{"formula": "CdF2 (111)/MgSe2 (110) junction, lattice match 2", "xc": "r2SCAN+rVV10", "interface separation energy [J m-2]": 0.962, "shortest distance across the interface [angstrom]": 1.88, "potential step due to the interface dipole [eV]": -0.593}
{"formula": "YB4", "sg": "P4/mbm", "xc": "r²SCAN", "bare Drude plasma energy [eV]": 3.37, "smallest eigenvalue of the unscreened plasma frequency tensor [eV]": 2.88, "lowest plasmon excitation energy [eV]": 2.28, "width Δ(ħω) of the transparency band above the plasmon [eV]": 0.00, "solar absorptance of an opaque sample [%]": 50, "visible light transmittance of a 10 nm film [%]": 51}